First-principles data

orthorhombic CuScSnTe3 in Pnma by r2SCAN+rVV10 shifted to the HSE06 gap → theoretical onset energy in excess of the band gap Eg 0.74 eV, direct absorption onset at α = 10 μm⁻¹ 1.88 eV, linear absorption coefficient (direct transitions, 589 nm) 29 per μm, ideal solar conversion efficiency of a 0.5 micron thick PV cell without phonon-assisted absorption 14.4 %
triclinic CuFeBr3Cl in P1 by r2SCAN+U+rVV10 shifted to the HSE06 gap → theoretical onset energy in excess of the band gap Eg 0.03 eV, direct absorption onset at α = 10 μm⁻¹ 2.19 eV, linear absorption coefficient (direct transitions, 589 nm) 0.00 per μm, ideal solar conversion efficiency of a 0.5 micron thick PV cell without phonon-assisted absorption 19.2 %
monoclinic K3UI2Br6 in C2/m by r2SCAN+U shifted to the HSE06 gap → theoretical onset energy in excess of the band gap Eg 0.02 eV, direct absorption onset at α = 10 μm⁻¹ 1.58 eV, linear absorption coefficient (direct transitions, 589 nm) 13 per μm, ideal solar conversion efficiency of a 0.5 micron thick PV cell without phonon-assisted absorption 27.4 %
tetragonal AgBi2O4 in P4/ncc by r2SCAN shifted to the HSE06 gap → theoretical onset energy in excess of the band gap Eg 0.18 eV, direct absorption onset at α = 10 μm⁻¹ 1.99 eV, linear absorption coefficient (direct transitions, 589 nm) 62 per μm, ideal solar conversion efficiency of a 0.5 micron thick PV cell without phonon-assisted absorption 15.6 %
orthorhombic As2S3 (diarsenic trisulfide) in Pnma by r2SCAN+rVV10 shifted to the HSE06 gap → theoretical onset energy in excess of the band gap Eg 0.18 eV, direct absorption onset at α = 10 μm⁻¹ 2.48 eV, linear absorption coefficient (direct transitions, 589 nm) 3.2 per μm, ideal solar conversion efficiency of a 0.5 micron thick PV cell without phonon-assisted absorption 20.9 %
RbAuNpSe3 in Cmcm by r2SCAN+rVV10 shifted to the HSE06 gap → theoretical onset energy in excess of the band gap Eg 0.30 eV, direct absorption onset at α = 10 μm⁻¹ 1.89 eV, linear absorption coefficient (direct transitions, 589 nm) 17 per μm, ideal solar conversion efficiency of a 0.5 micron thick PV cell without phonon-assisted absorption 22.6 %
Rb2PbSnBi2 in P3m1 by r2SCAN+rVV10 shifted to the HSE06 gap → theoretical onset energy in excess of the band gap Eg 0.11 eV, direct absorption onset at α = 10 μm⁻¹ 1.23 eV, linear absorption coefficient (direct transitions, 589 nm) 35 per μm, ideal solar conversion efficiency of a 0.5 micron thick PV cell without phonon-assisted absorption 3.4 %
Rh3TlSnS2 in R-3m by r2SCAN shifted to the HSE06 gap + spin-orbit coupling → theoretical onset energy in excess of the band gap Eg 0.22 eV, direct absorption onset at α = 10 μm⁻¹ 0.77 eV, linear absorption coefficient (direct transitions, 589 nm) 63 per μm, ideal solar conversion efficiency of a 0.5 micron thick PV cell without phonon-assisted absorption 2.4 %
tetragonal CsAuI3 perovskite in I4/mmm by r2SCAN+rVV10 shifted to the HSE06 gap → theoretical onset energy in excess of the band gap Eg 0.03 eV, direct absorption onset at α = 10 μm⁻¹ 0.85 eV, ideal solar conversion efficiency of a 0.5 micron thick PV cell without phonon-assisted absorption 24.4 %
monoclinic Cs2La2PaSe6 in C2/m by r2SCAN+rVV10 shifted to the HSE06 gap → theoretical onset energy in excess of the band gap Eg 0.01 eV, direct absorption onset at α = 10 μm⁻¹ 4.32 eV, linear absorption coefficient (direct transitions, 589 nm) 0.00 per μm, ideal solar conversion efficiency of a 0.5 micron thick PV cell without phonon-assisted absorption 12.8 %
BaCu2ZrSe4 in I222 by r2SCAN+rVV10 shifted to the HSE06 gap → theoretical onset energy in excess of the band gap Eg 0.24 eV, direct absorption onset at α = 10 μm⁻¹ 2.54 eV, linear absorption coefficient (direct transitions, 589 nm) 2.8 per μm, ideal solar conversion efficiency of a 0.5 micron thick PV cell without phonon-assisted absorption 18.8 %
monoclinic Li4PdIrO6 in C2 by r2SCAN shifted to the HSE06 gap → theoretical onset energy in excess of the band gap Eg 0.00 eV, direct absorption onset at α = 10 μm⁻¹ 1.68 eV, linear absorption coefficient (direct transitions, 589 nm) 1.1 per μm, ideal solar conversion efficiency of a 0.5 micron thick PV cell without phonon-assisted absorption 27.2 %